Computed values

Calculations on intermetallic HfZrZn (P63/mmc, hexagonal) with GGA-PBEsol yield an elastic constant C33 of 180.4 GPa, an elastic constant C44 of 50.64 GPa, a Drude plasma energy (mean over directions) of 3.801 eV, a Drude plasma energy (in the basal plane) of 3.547 eV, a Drude plasma energy (along c) of 4.265 eV and a resistivity times mean free path, ρλ (mean over directions) of 11.18 10⁻¹⁶ Ω m².